Simulation summary

triclinic Zn2BiVO6 [P-1] / PBE+U / unit cell volume: 273.2 Å³ / number of atoms in the cell: 20
cubic Co3Si [Fm-3m] / PBEsol / conventional cell volume: 168.6 Å³ / number of formula units Z: 4
monoclinic Ti3CuAl2 [P2/m] / PBE / unit cell volume (Z = 1): 93.44 Å³ / volume per atom: 15.57 Å³
tetragonal ZrNi2Al5 [I4/mmm] / PET-OMat-S (machine-learned potential) / unit cell volume: 235.1 Å³ / number of atoms in the cell: 16